Computed values

| crystal | symmetry | system | functional | remark | result | experimental value |
|---|---|---|---|---|---|---|
| Ba2InSi | Amm2 | - | DFT (r2SCAN) | - | energy above the hull (EAH) 43 meV/atom; cohesive energy (E_coh) 3.30 eV per atom; D(EF) 0.48 per eV per atom; bare electronic specific heat coefficient γ 4.52 mJ/(mol K²); mass per unit volume 4.71 g/cm3 | - |
| BaS₇ | C2, No. 5 | element: Ba | r2SCAN, harmonic, at constant volume | - | constant-volume heat capacity at 298 K (r2SCAN, harmonic approximation) 178.4 J/(mol K) | - |
| Y₃Ni₂Cu | P4/mmm, No. 123 | - | PBEsol+DMFT | - | electronic specific heat coefficient 10.788 mJ/(mol K²) | - |
| La₂MnTiO₆ | P2₁/c, No. 14 | - | r2SCAN+U | - | heat capacity at constant volume (50 K) 36 J/(mol K); heat capacity at constant volume (100 K) 92 J/(mol K); heat capacity at constant volume (200 K) 169 J/(mol K); heat capacity at constant volume (298 K) 204 J/(mol K); heat capacity at constant volume (600 K) 236 J/(mol K); heat capacity at constant volume (1000 K) 244 J/(mol K) | - |
| La4CSe2S | P2/m | - | r2SCAN+rVV10 | - | energy above the hull (EAH) 8 meV/atom; cohesive energy (E_coh) 5.98 eV per atom; D(EF) 0.34 per eV per atom; bare electronic specific heat coefficient γ 6.40 mJ/(mol K²); mass per unit volume 6.12 g/cm3 | - |
| In5Ga5Bi | P-6m2 | - | DFT (r2SCAN) | - | energy above the hull (EAH) 104 meV/atom; cohesive energy (E_coh) 2.50 eV per atom; D(EF) 0.28 per eV per atom; bare electronic specific heat coefficient γ 7.2 mJ/(mol K²); mass per unit volume 7.08 g/cm3; spin-orbit-corrected formation energy per atom 0.089 eV per atom | - |
| CoPt5 | C2/m | - | DFT (r2SCAN) | - | energy above the hull (EAH) 12 meV/atom; cohesive energy (E_coh) 5.61 eV per atom; D(EF) 0.83 per eV per atom; bare electronic specific heat coefficient γ 11.76 mJ/(mol K²); mass per unit volume 19.35 g/cm3; spin-orbit-corrected formation energy per atom -0.082 eV per atom | - |
| Co₂PtSiGe | Amm2, No. 38 | - | PBEsol+DMFT | - | electronic specific heat coefficient 19.335 mJ/(mol K²) | - |
| LaTc₂Si₂B | P4/mmm, No. 123 | - | DFT (r2SCAN) | - | energy above the hull (EAH) 0.0 meV/atom; cohesive energy (E_coh) 6.01 eV per atom; D(EF) 0.30 per eV per atom; bare electronic specific heat coefficient γ 4.26 mJ/(mol K²); mass per unit volume 6.89 g/cm3 | - |
| Sc₁₀NiZn₃ | P6₃/mmc, No. 194 | - | DFT (r2SCAN) | - | energy above the hull (EAH) 0.0 meV/atom; cohesive energy (E_coh) 3.81 eV per atom; D(EF) 0.49 per eV per atom; bare electronic specific heat coefficient γ 16.1 mJ/(mol K²); mass per unit volume 4.00 g/cm3 | - |
| iron monoboride (FeB) | Pnma, No. 62 | lattice fixed to that of VB | PBEsol+DMFT | - | electronic specific heat coefficient 20.76 mJ/(mol K²) | unstrained FeB (Pnma): Sommerfeld coefficient = 10.33 mJ/(mol K²) |
| VWS₄ | Amm2, No. 38 | lattice fixed to that of NbWS₄ | PBEsol+DMFT | - | electronic specific heat coefficient 13.014 mJ/(mol K²) | - |
| HgZn3S4 | P-43m | - | DFT (r2SCAN) | - | heat capacity at constant volume (50 K) 57.6 J/(mol K); heat capacity at constant volume (100 K) 110.4 J/(mol K); heat capacity at constant volume (200 K) 164.8 J/(mol K); heat capacity at constant volume (298 K) 182.4 J/(mol K); heat capacity at constant volume (600 K) 195.2 J/(mol K); heat capacity at constant volume (1000 K) 197.6 J/(mol K) | - |
| amorphous FeCoNbB (atomic ratio Fe:Co:Nb:B = 45:18:11:26) | - | - | DFT (r2SCAN) | a learned potential made the glass | vibrational entropy (300 K) 2.93 k_B per atom; zero-point vibrational energy (ZPVE) 51.6 meV/atom | - |
| Bi₂In₃O₈ | C2/m, No. 12 | - | DFT (r2SCAN) | - | energy above the hull (EAH) 101 meV/atom; cohesive energy (E_coh) 4.13 eV per atom; D(EF) 0.33 per eV per atom; bare electronic specific heat coefficient γ 10.0 mJ/(mol K²); mass per unit volume 7.81 g/cm3; spin-orbit-corrected formation energy per atom -1.397 eV per atom | - |
| In₃O₂F₅ | Pnma, No. 62 | - | DFT (r2SCAN) | - | heat capacity at constant volume (50 K) 33 J/(mol K); heat capacity at constant volume (100 K) 96 J/(mol K); heat capacity at constant volume (200 K) 173 J/(mol K); heat capacity at constant volume (298 K) 207 J/(mol K); heat capacity at constant volume (600 K) 237 J/(mol K); heat capacity at constant volume (1000 K) 245 J/(mol K) | - |